Simulation summary

In₄PN₃ (P4̄3m) by PBE+D3(BJ) → conventional cell volume (8 atoms) 145.4 Å³
tetragonal rutile VO₂ by r²SCAN → conventional cell volume (6 atoms) 58.58 Å³
CsCuC2 (P42/mmc) by DFT-LDA → conventional cell volume 203.2 Å³, number of atoms in the cell 8
Eu₂AlTaO₆ (C2/m) by GGA-PBE → conventional cell volume 240.0 Å³, number of formula units Z 2